Simulation summary

- LaCoAl4Ge2 in R-3m: SevenNet-l3i5 (machine-learned potential) cell volume V (hexagonal axes, 24 atoms) 477.3 Å³, volume per atom 19.89 Å³
- monoclinic indium gallium aluminum oxide In$_{2}$GaAlO$_{6}$ in No. 8: r²SCAN cell volume V 233.1 Å³, number of formula units Z 2, volume per atom 11.65 Å³
- rhombohedral TiNbCSi in No. 160: PBEsol cell volume V (hexagonal axes, 12 atoms) 159.6 Å³
- monoclinic CaAs$_{2}$N$_{4}$ in No. 9: PBEsol cell volume V (28 atoms) 382.7 Å³